Computed values

HSE06 predicts that Fe1 Si2 [I4/mcm, tetragonal] (remark: not the ground state) has a unit cell volume of 147.5 Å³ and a number of formula units Z of 4.
rVV10 predicts that O1 Pb2 S1 [Pmc2<sub>1</sub>, orthorhombic] has a volume of the conventional unit cell (8 atoms) of 200.9 Å³.
Stillinger-Weber (force field) predicts that Cd1 Te2 Zn1 [Pna2<sub>1</sub>, orthorhombic] has a volume of the unit cell of 497.1 Å³ and a number of formula units Z of 4.
PET-OMAD-S (machine-learned potential) gives Ta4ZrNbW2Co4 [Amm2] a volume of the conventional unit cell (24 atoms) of 359.1 Å³ and a volume per atom of 14.96 Å³.
MACE-MPA-0+D3(BJ) (machine-learned potential) gives C<sub>4</sub>H<sub>12</sub>Br<sub>6</sub>O<sub>4</sub>Ta<sub>2</sub> [P-1, triclinic] (remark: doubtful: it relaxed to a cell whose proportions differ from the given one's by over 8%) a conventional cell volume (28 atoms) of 424.8 Å³ and a volume per atom of 15.17 Å³.
r2SCAN+rVV10 predicts that Ag2RuCl6 [P-1] has a volume of the unit cell (9 atoms) of 198.4 Å³ and a volume per atom of 22.04 Å³.
r²SCAN gives Sn3Sb [Pmmm] a unit cell volume of 114.9 Å³ and a number of atoms in the cell of 4.
PET-OMAD-S (machine-learned potential) predicts that Mo1 Ru1 [P4/mmm, tetragonal] has a unit cell volume of 28.68 Å³ and a number of formula units Z of 1.
r2SCAN+U predicts that Na1 O6 V3 [P-1, triclinic] has a cell volume (20 atoms) of 219.6 Å³ and a volume per atom of 10.98 Å³.
r²SCAN gives Ge7 La3 [Cmmm, orthorhombic] a unit-cell volume of 472.4 Å³ and a number of formula units Z of 2.
r²SCAN predicts that TiO2 [P3121] has a unit cell volume of 161.0 Å³ and a number of atoms in the cell of 9.
r2SCAN+U predicts that O24 Sr1 Th4 V6 [C2, monoclinic] has a cell volume V of 940.1 Å³ and a number of formula units Z of 2.
HSE06 gives Cs1 I3 Sc1 [P6<sub>3</sub>/mmc, hexagonal] a cell volume V of 422.1 Å³ and a number of atoms in the cell of 10.
r²SCAN gives cubic perovskite SrTaO<sub>3</sub> a conventional cell volume (5 atoms) of 65.50 Å³.
SevenNet-l3i5 (machine-learned potential) gives Al5 In2 P7 [I-4m2, tetragonal] a volume of the conventional unit cell of 625.9 Å³ and a number of formula units Z of 2.
HSE06 predicts that Cd5Hg2Se7 [R3m] has a cell volume V (hexagonal axes) of 1224 Å³ and a number of atoms in the cell of 42.
r²SCAN predicts that Hf6 In2 Ir1 [P-62m, hexagonal] has a volume of the conventional unit cell (Z = 1) of 192.2 Å³.
PET-OMAD-S (machine-learned potential) predicts that Al3 As3 In3 P2 Sb1 [Pmm2, orthorhombic] has a unit cell volume of 304.6 Å³ and a number of atoms in the cell of 12.
r²SCAN predicts that Al3O4(OH) [Cc] has a unit cell volume of 281.9 Å³ and a number of atoms in the cell of 36.
GFN1-xTB (tight binding) gives hexagonal diamond Si [P6<sub>3</sub>/mmc, hexagonal] a volume of the unit cell (4 atoms) of 88.11 Å³.
r²SCAN gives K2 O3 Re1 [P6<sub>3</sub>/mcm, hexagonal] a cell volume V (Z = 4) of 430.3 Å³.
r²SCAN gives Ca1 La1 N1 O1 [R3m, rhombohedral] a unit cell volume (hexagonal axes) of 198.7 Å³ and a number of atoms in the cell of 12.
r²SCAN predicts that Ag [Fm-3m] has a unit cell volume of 69.25 Å³ and a number of atoms in the cell of 4.
MACE-MPA-0 (machine-learned potential) gives ordered MgSn<sub>0.5</sub>Ge<sub>0.5</sub>O<sub>3</sub> [R3, rhombohedral] a cell volume V (hexagonal axes) of 324.4 Å³ and a number of atoms in the cell of 30.
PBEsol predicts that C1 Ge7 Sn4 [P3m1, trigonal] has a unit-cell volume of 294.8 Å³ and a number of atoms in the cell of 12.
PBE0 gives PbBrF [P4/nmm] a volume of the unit cell of 137.6 Å³, a number of atoms in the cell of 6 and a volume per atom of 22.93 Å³.
PBEsol gives RbHf2PCl6 [P4/mmm] a unit cell volume of 241.3 Å³, a number of atoms in the cell of 10 and a volume per atom of 24.13 Å³.
PBE predicts that Ag1 In3 [P-6m2, hexagonal] has a cell volume of 98.28 Å³ and a number of atoms in the cell of 4.
LDA gives Cr1 Ra1 S2 [P4/nmm, tetragonal] a conventional cell volume (8 atoms) of 185.2 Å³.
r2SCAN+rVV10 predicts that I8 La2 Pb1 [C2/m, monoclinic] has a unit cell volume (Z = 2) of 907.5 Å³.
PBEsol predicts that Ge3 Ni1 Pd3 Pt2 [Pm, monoclinic] has a unit cell volume (Z = 1) of 129.6 Å³ and a volume per atom of 14.40 Å³.
HSE06 gives Ag1 Bi6 Co1 [R-3, rhombohedral] a conventional cell volume (hexagonal axes, Z = 3) of 656.9 Å³.